Computed values

1. K2ThF6 (P-62m): r²SCAN bulk over shear modulus 2.27, longitudinal sound speed 4.00 km/s, transverse sound speed 2.11 km/s, mean sound speed 2.36 km/s, Debye temperature 279 K, minimum lattice thermal conductivity 0.73 W/(m K)
2. monoclinic HfSe3(001) on a tetragonal Ga2AsP(001) [zincblende (100)] substrate: r2SCAN+rVV10 work of separation 0.28 J/m², shortest distance across 2.56 Å, interface dipole 0.12 eV
3. SrBiSbO6 (P-31c), at 300 K: r²SCAN median speed (heat carriers along the best direction) 2.1 km/s, median lifetime (heat carriers along the best direction) 16 ps
4. CaMg(TeO3)2 (No. 15): r²SCAN isochoric specific heat at 298 K 0.468 J/(g K)
5. rubidium europium chloride (RbEuCl3) (No. 161): r2SCAN+rVV10 net moment 1.40 μB per atom
6. Cd5P2I4 (No. 8), (021) slab: r2SCAN+rVV10 surface energy 0.33 J/m²
7. Pt(001) on SrO-ended SrTiO3(001) (cubic perovskite structure): r2SCAN+rVV10 (remark: this method failed a lab check: a work of adhesion's change between two substrates) work of separation 1.34 J/m², work of adhesion (at most twice the metal's surface energy) 1.34 J/m², contact angle 118 degrees
8. copper silicide (Cu2Si) (No. 225): HSE energy of formation 0.13 eV per atom
9. hafnium zirconium zinc nitride (HfZrZnN) (No. 38), 1:1 superlattice: r²SCAN density 9.483 g/cm³, mean distance to the nearest neighbour 2.313 Å, lattice constant a 4.408 Å, lattice constant b 3.255 Å, lattice constant c 17.04 Å, mean distance from Zr to its 2 nearest neighbours 2.235 Å
10. C7H9Cl4Hg2NO (No. 2), (100) slab, terminated by H2Cl over CCl, H, C, C, N and Hg2C3H3, from the bulk band edges: r2SCAN+rVV10 surface ionization energy 7.23 eV
11. calcium zinc oxide (Ca5ZnO6) (No. 12), substitutional Li on the Zn site (Li_Zn), at the allowed chemical potentials that minimize its formation energy: r2SCAN with HSE06 band edges (remark: further charges may be stable) formation energy with Fermi level at valence band top (charge +1) 1.53 eV, formation energy with Fermi level at valence band top (charge 0) 1.11 eV, formation energy with Fermi level at valence band top (charge -1) 1.95 eV
12. Y5Zn4In (P4/mmm): r²SCAN resistivity times mean free path along worst axis 27.2 ×10⁻¹⁶ Ω m²
13. manganese antimonide (Mn3Sb2) (No. 166): r²SCAN mean Bader charge (Mn) 0.44 e, mean Bader charge (Sb) -0.66 e
14. indium gallium aluminum arsenide (In2Ga2AlAs5) (No. 44): HISS computed smallest direct gap 1.363 eV
15. intermetallic SrIrIn4 (No. 63): r²SCAN permittivity at 633 nm (ε1) -7.9, permittivity at 633 nm (ε2) 19
16. Sr2CaPt4Sb3 (P-4m2): r²SCAN computed band gap 0.00 eV